Calculated properties

crystal, space group, theory, result
CaCu6Al5, Fddd, r2SCAN, conventional cell volume 1384 Å³; number of atoms in the cell 96
CsBa2SnS4Cl, P21/c, BEEF-vdW, conventional cell volume 1179 Å³; number of atoms in the cell 36
Ce3Ti2N6, I4/mmm, r2SCAN, conventional cell volume (22 atoms) 298.5 Å³
NiCo2In3, P4/mmm, PET-OMat-S (machine-learned potential), conventional cell volume (Z = 1) 92.44 Å³
Li4Eu2InSb, R-3m, r2SCAN, "conventional cell volume (hexagonal axes, Z = 3) 526.1 Å³"
germanium (Ge), -, MS2, conventional cell volume 182.7 Å³; number of atoms in the cell 8
YTaAl, P4/nmm, r2SCAN, conventional cell volume (Z = 2) 135.7 Å³
barium zirconium sulfide (BaZrS3), P63/mmc, PBEsol, conventional cell volume (10 atoms) 244.2 Å³
NaCaP, F-43m, MS0, conventional cell volume (Z = 4) 309.9 Å³
Sr2CoNbO6, Fm-3m, r2SCAN+U, conventional cell volume 469.2 Å³; number of formula units Z 4; volume per atom 11.73 Å³
K3NpO4(OH)2, Pccn, r2SCAN, conventional cell volume 718.1 Å³; number of atoms in the cell 48
AlAgCu2, P-3m1, PET-OMat-S (machine-learned potential), conventional cell volume 57.04 Å³; number of formula units Z 1; volume per atom 14.26 Å³
AgBi2Se3Cl, P21/m, PET-MAD-S 1.6 (machine-learned potential), conventional cell volume 365.7 Å³; number of formula units Z 2; volume per atom 26.12 Å³
Ni2Al, Pnma, r2SCAN, conventional cell volume 135.4 Å³; number of formula units Z 4; volume per atom 11.28 Å³
TaNb, R-3m, MACE-MPA-0 (machine-learned potential), conventional cell volume (hexagonal axes) 336.8 Å³; number of formula units Z 9
Pt2SnSi, P21/m, r2SCAN, conventional cell volume 143.9 Å³; number of formula units Z 2
TlBaVF6, P3m1, r2SCAN+U, conventional cell volume (9 atoms) 134.8 Å³
Sc5AsS4, Immm, r2SCAN, conventional cell volume (20 atoms) 365.0 Å³; volume per atom 18.25 Å³
AlB2-type yttrium diboride, -, PBEsol, conventional cell volume 35.47 Å³; number of atoms in the cell 3
K2CdI2Br2, Ama2, r2SCAN+rVV10, conventional cell volume 1042 Å³; number of atoms in the cell 28; volume per atom 37.22 Å³
Ga7As2Sb5, R3m, PBEsol, conventional cell volume (hexagonal axes) 1128 Å³; number of atoms in the cell 42
Ti3Si, Fm-3m, HSE06, conventional cell volume (16 atoms) 246.5 Å³
LaPtZn, P-6m2, HSE06, conventional cell volume 67.80 Å³; number of atoms in the cell 3
RbH2PO4, P21/m, r2SCAN+D4, conventional cell volume (Z = 2) 204.9 Å³; volume per atom 12.81 Å³